Computed values

According to r²SCAN, tetragonal CuPt2Ni9 (space group P4/mmm) has a Fermi-level density of states of 1.10 per eV per atom.
According to r²SCAN, monoclinic RhPdTe (space group P2_1/m) has a Fermi-level density of states of 0.61 per eV per atom.
At the r²SCAN level, monoclinic In5Ir2Sc4 (space group P2/m) shows a Fermi-level density of states of 0.54 per eV per atom.
According to r²SCAN, La4RhPd3 (space group Pmm2) has a Fermi-level density of states of 0.64 per eV per atom.
At the r²SCAN level, hexagonal GaPdU (space group P-62m) shows a Fermi-level density of states of 0.99 per eV per atom.
According to r2SCAN+rVV10, monoclinic Tl2Cs3Te4 (space group C2/c) has a Fermi-level density of states of 0.32 per eV per atom.
According to r²SCAN, Ca2ZrRuO6 (space group P21/c) has a Fermi-level density of states of 0.10 per eV per atom.
At the r²SCAN level, orthorhombic ordered Na0.5Li1.5Ge (space group Pnma) shows a Fermi-level density of states of 0.17 per eV per atom.
According to r²SCAN, orthorhombic Cu13Pd3 (space group Amm2) has a Fermi-level density of states of 0.29 per eV per atom.
According to r²SCAN, Ni15Zn4Sn (space group P4/mmm) has a Fermi-level density of states of 0.65 per eV per atom.
According to r2SCAN+rVV10, monoclinic AuAgTe2Se2 (space group P2/c) has a Fermi-level density of states of 0.050 per eV per atom.
At the r²SCAN level, monoclinic Ti2Se3 (space group C2/m) shows a Fermi-level density of states of 0.47 per eV per atom.
At the r2SCAN+U level, trigonal ScFe2Sr3O9 (space group P-3m1) shows a Fermi-level density of states of 0.16 per eV per atom.
According to r²SCAN, monoclinic Cu3Se2Cl (space group Cc) has a Fermi-level density of states of 0.64 per eV per atom.
At the r²SCAN level, TaNb3Ni2 (space group Fmm2) shows a Fermi-level density of states of 1.11 per eV per atom.
At the r²SCAN level, orthorhombic AlTi2Si3 (space group Amm2) shows a Fermi-level density of states of 0.33 per eV per atom.